DFT results

Calculations on a neutral selenium vacancy defect in kesterite Ag2ZnGeSe4 with r2SCAN+rVV10 yield a vacancy-induced change in total magnetic moment of 0.00 μ_B. Calculations on BeGeN2 (P-4m2, no. 115) (temperature: 300, mass of: Ge, mass: 50.4) with Boltzmann equation in r2SCAN, with Ge's mass set to 50.4 yield a directionally averaged κL at 300 K from the r2SCAN phonon BTE with one element's mass altered of 140.59 W m⁻¹ K⁻¹, a largest principal value of the r2SCAN BTE lattice thermal conductivity tensor at 300 K with the mass of one element artificially altered of 167.18 W m⁻¹ K⁻¹, a r2SCAN BTE phonon thermal conductivity κph in the direction of poorest heat conduction at 300 K, with one element assigned a different mass of 87.42 W m⁻¹ K⁻¹, a lattice thermal conductivity anisotropy κ_max/κ_min at 300 K with one element's mass changed (BTE, r2SCAN) of 1.91, a r2SCAN BTE isotope-pure κph at T = 300 K, averaged over directions, with one element assigned a different mass of 180.55 W m⁻¹ K⁻¹ and a mean relative phonon linewidth at 300 K (BTE, r2SCAN, one element's mass changed) of 0.20 %. With r2SCAN+rVV10, we obtain for GaGeAsSe (P3m1, no. 156) (at 300 K) a wavenumber below which modes carry 50% of the heat in a polycrystal with 100 nm grains of 70 1/cm and a wavenumber below which modes carry 90% of the heat in a polycrystal with 100 nm grains of 119 1/cm. Calculations on Tl2ZnMnBr6 (I4, no. 79) with r2SCAN+U+rVV10 shifted to the HSE06 gap yield a n∞ of 2.13, an electronic dielectric constant of 4.52, an optical constant n at 589 nm of 2.21, an optical anisotropy Δn in the long-wavelength limit of 0.030, a double refraction for 589 nm light of 0.040 and an Abbe number of 19.